Calculated properties

Q: What does r²SCAN give for Al2P (P-3m1, #164)?
A: The lowest Γ-point phonon frequency excluding acoustic modes (imaginary reported as negative) is 113.5 cm⁻¹.

Q: What does r2SCAN+D3(BJ) give for bismuth selenobromide (BiSeBr) (R3m, #160)?
A: The lowest Γ-point phonon frequency excluding acoustic modes (imaginary reported as negative) is 73.88 cm⁻¹, the Tr(κL)/3 at room temperature is 2.577 W/(m K), the basal-plane (⊥ c) lattice thermal conductivity at room temperature is 3.449 W/(m K), the c-axis κ_lat at room temperature is 0.832 W/(m K) and the direction-averaged lattice contribution to the thermal conductivity at room temperature with every element isotopically pure is 2.588 W/(m K).

Q: What does HSE give for Pd2VTaSi4 (P4/mmm, #123)?
A: The lowest Γ-point phonon frequency excluding acoustic modes (imaginary reported as negative) is -45.58 cm⁻¹.

Task: estimate the HSE result for KRbSb2S4 (C2, #5) ((001) biaxial strain, ε = +0.8%).
Answer: lowest Γ-point phonon frequency excluding acoustic modes (imaginary reported as negative) 41.91 cm⁻¹

Q: What does SevenNet-0 (machine-learned potential) give for MgLi2 (Cmcm, #63)?
A: The lowest Γ-point phonon frequency excluding acoustic modes (imaginary reported as negative) is 37.34 cm⁻¹.

Task: estimate the MACE-MPA-0 (machine-learned potential) result for AlGa2InP4 (C2/m, #12).
Answer: lowest Γ-point phonon frequency excluding acoustic modes (imaginary reported as negative) 58.71 cm⁻¹

Q: What does SevenNet-0 (machine-learned potential) give for RhIrFeGe (F-43m, #216)?
A: The lowest Γ-point phonon frequency excluding acoustic modes (imaginary reported as negative) is -26.02 cm⁻¹.

Q: What does GGA-PBEsol give for ordered Hf0.5Zr1.5Pd (P4mm, #99) (at p = 4 GPa)?
A: The lowest Γ-point phonon frequency excluding acoustic modes (imaginary reported as negative) is 75.63 cm⁻¹.

Q: What does rev-vdW-DF2 give for 3R-TaSe2 (R3m) (+3% shear strain between [1-100] and [11-20])?
A: The lowest Γ-point phonon frequency excluding acoustic modes (imaginary reported as negative) is 134.0 cm⁻¹.

Task: estimate the HSE result for Au4La (I4/mmm, #139).
Answer: lowest Γ-point phonon frequency excluding acoustic modes (imaginary reported as negative) 15.04 cm⁻¹

Task: estimate the GGA-PBEsol result for AuLi2Br (Fm-3m, #225).
Answer: lowest Γ-point phonon frequency excluding acoustic modes (imaginary reported as negative) 56.63 cm⁻¹

Task: estimate the r²SCAN result for AgKF2 (P63/mmc, #194).
Answer: lowest Γ-point phonon frequency excluding acoustic modes (imaginary reported as negative) 32.85 cm⁻¹, average high-frequency dielectric constant 2.553, directionally averaged long-wavelength refractive index 1.598 and optical anisotropy Δn (ne − no) -0.033

Q: What does GGA-PBEsol give for ZnMg4S3Se2 (R3m, #160) (ε_biax = +1% in the (0001) plane, all other strains zero)?
A: The lowest Γ-point phonon frequency excluding acoustic modes (imaginary reported as negative) is 35.50 cm⁻¹, the average high-frequency dielectric constant is 4.838, the directionally averaged long-wavelength refractive index is 2.200 and the optical anisotropy Δn (ne − no) is -0.058.

Task: estimate the GGA-PBEsol result for Ta5VCN5 (P3m1).
Answer: lowest Γ-point phonon frequency excluding acoustic modes (imaginary reported as negative) 70.69 cm⁻¹, phonon resistivity ρph perpendicular to c at room temperature 16.65 micro-ohm cm, phonon-limited electrical resistivity ρc at room temperature 221.2 micro-ohm cm, electron-phonon coupling strength λ 0.198 and electron mean free path at room temperature 10.66 nm

Q: What does GGA-PBEsol give for vacancy-ordered double perovskite cesium hexachloroplumbate(IV)?
A: The lowest Γ-point phonon frequency excluding acoustic modes (imaginary reported as negative) is 45.33 cm⁻¹.

Q: What does r²SCAN give for Ba3SiO (Imma, #74)?
A: The lowest Γ-point phonon frequency excluding acoustic modes (imaginary reported as negative) is 12.52 cm⁻¹.

Task: estimate the PET-MAD-S 1.6 (machine-learned potential) result for MgCaSe2 (R-3m, #166).
Answer: lowest Γ-point phonon frequency excluding acoustic modes (imaginary reported as negative) 120.1 cm⁻¹, Tr(κL)/3 at room temperature 6.427 W/(m K), basal-plane (⊥ c) lattice thermal conductivity at room temperature 5.946 W/(m K), c-axis κ_lat at room temperature 7.388 W/(m K) and direction-averaged lattice contribution to the thermal conductivity at room temperature with every element isotopically pure 6.728 W/(m K)

Q: What does BEEF-vdW give for Y2Si2S7 (C2/m)?
A: The lowest Γ-point phonon frequency excluding acoustic modes (imaginary reported as negative) is -161.0 cm⁻¹.

Task: estimate the DFT-LDA result for Cd2Hg2SeS3 (C2).
Answer: lowest Γ-point phonon frequency excluding acoustic modes (imaginary reported as negative) 29.67 cm⁻¹

Q: What does r2SCAN+D3(BJ) give for CaAgSI (R-3m)?
A: The lowest Γ-point phonon frequency excluding acoustic modes (imaginary reported as negative) is 33.29 cm⁻¹.

Task: estimate the r2SCAN+rVV10 result for Pb2SeBr2 (R-3m).
Answer: lowest Γ-point phonon frequency excluding acoustic modes (imaginary reported as negative) 39.98 cm⁻¹

Q: What does PET-OMAD-S (machine-learned potential) give for GaInZn (P4/nmm, #129)?
A: The lowest Γ-point phonon frequency excluding acoustic modes (imaginary reported as negative) is 46.35 cm⁻¹.

Task: estimate the GGA-PBEsol result for Zn4Cd4S5Se3 (R3m, #160).
Answer: lowest Γ-point phonon frequency excluding acoustic modes (imaginary reported as negative) 20.41 cm⁻¹

Task: estimate the r²SCAN result for Al3InAsSb3 (R3m, #160) (with the lattice vectors of InAl3PSb3).
Answer: lowest Γ-point phonon frequency excluding acoustic modes (imaginary reported as negative) 38.78 cm⁻¹